First-principles data

[PET-OMat-S (machine-learned potential)] monoclinic Sc6TeSSe in Cm, monoclinic: conventional cell volume = 388.3 Å³, number of formula units Z = 2
[PBEsol] Cd2STe in P3m1: unit cell volume = 117.6 Å³, number of formula units Z = 1
[MACE-MPA-0 (machine-learned potential)] MnRuAs4 in P2/m: cell volume V (Z = 1) = 101.4 Å³
[r2SCAN] tetragonal CuRhHoSi2 in P4/nmm, tetragonal: conventional cell volume = 157.7 Å³, number of formula units Z = 2